| Crystal | Space group | Method | Result |
|---|---|---|---|
| ZnGe2O5 | #15 | DFT-PBEsol | cell volume V (32 atoms) 367.1 Å³ |
| SrAgTeF | #129 | DFT-PBEsol | cell volume V 174.4 Å³; number of atoms in the cell 8; volume per atom 21.80 Å³ |
| CABB double perovskite | - | r2SCANh | cell volume V 1457 Å³; number of atoms in the cell 40 |
| Mg3Au2Al5 | C2 | DFT-r2SCAN | cell volume V 1466 Å³; number of formula units Z 8 |
| W3Tc | #223 | DFT-r2SCAN | cell volume V 125.2 Å³; number of atoms in the cell 8; volume per atom 15.65 Å³ |
| In4AlPSb4 | #119 | MS-B86bl | cell volume V (20 atoms) 648.2 Å³ |
| CaHgZn2Te4 | #82 | r2SCAN+SOC | cell volume V 539.3 Å³; number of formula units Z 2 |
| Rh3V2O10 | #14 | r2SCAN+rVV10 | cell volume V (Z = 2) 379.5 Å³ |
| Dy6UO12 | P21/c | DFT-r2SCAN | cell volume V (Z = 4) 1066 Å³; volume per atom 14.03 Å³ |
| CoPdAs4 | #10 | DFT-r2SCAN | cell volume V 102.3 Å³; number of formula units Z 1 |
| Pd3Zn | #194 | PET-OMAD-S (machine-learned potential) | cell volume V (8 atoms) 113.5 Å³ |
| SrMgAg2In2 | #12 | DFT-r2SCAN | cell volume V 298.8 Å³; number of atoms in the cell 12 |
| YCoGa | #189 | DFT-PBEsol | cell volume V 151.9 Å³; number of atoms in the cell 9; volume per atom 16.88 Å³ |
| Pb3Hf2O7 | I4/mmm | DFT-r2SCAN | cell volume V (24 atoms) 357.8 Å³ |
| manganese(II) hexafluorotitanate (MnTiF6) | #225 | WC | cell volume V 498.8 Å³; number of atoms in the cell 32 |
| Mg2GeSiP4 | #82 | DFT-r2SCAN | cell volume V 343.2 Å³; number of atoms in the cell 16 |
| RbK2OCl | #127 | DFT-PBEsol | cell volume V 274.7 Å³; number of formula units Z 2 |
| Ag2ZnSiO4 | #7 | r2SCAN+rVV10 | cell volume V (Z = 2) 204.6 Å³ |
| rubidium tetrafluoroaluminate (RbAlF4) | #123 | r2SCAN+SOC | cell volume V (Z = 1) 83.88 Å³; volume per atom 13.98 Å³ |
| Ga3BP3Sb | #38 | DFT-PBEsol | cell volume V (Z = 2) 312.4 Å³; volume per atom 19.53 Å³ |
| ferroelectric LN | - | DFT-r2SCAN | cell volume V (hexagonal axes) 317.4 Å³; number of atoms in the cell 30; volume per atom 10.58 Å³ |
| Yb2SO | #123 | MACE-MPA-0+D3(BJ) (machine-learned potential) | cell volume V 69.68 Å³; number of formula units Z 1 |
| Ta5WNb6 | #71 | DFT-HSE06 | cell volume V (24 atoms) 426.1 Å³ |
| SrLiP | #187 | optB86b-vdW | cell volume V 66.65 Å³; number of atoms in the cell 3; volume per atom 22.22 Å³ |
| Zn2SSe | #115 | PET-OMAD-S (machine-learned potential) | cell volume V 82.96 Å³; number of formula units Z 1; volume per atom 20.74 Å³ |
| Ag2ZnAlTe4 | #5 | DFT-PBEsol | cell volume V 469.7 Å³; number of formula units Z 2 |
| ZB indium(III) phosphide | - | r2SCAN50 | cell volume V 199.2 Å³; number of formula units Z 4 |
| PtSe | #131 | vdW-DF3-opt1 | cell volume V 86.06 Å³; number of atoms in the cell 4 |
| FePt4Ni2Pd | #6 | SevenNet-0 (machine-learned potential) | cell volume V (Z = 1) 110.9 Å³ |
| Hg3SeTe2 | #156 | DFT-PBE | cell volume V (Z = 1) 209.0 Å³ |
| Sr5Bi3O | #140 | DFT-r2SCAN | cell volume V (Z = 4) 1214 Å³ |
| CaZn16Be15Se32 | I-4 | B3LYP | cell volume V (128 atoms) 2707 Å³ |